DFT results

Ni3O4 spinel by CHGNet 0.3.0 (machine-learned potential) -> cell volume V (56 atoms) 575.9 Å³
I6K3La (space group Fm-3m) by vdW-DF-cx -> unit cell volume (40 atoms) 2077 Å³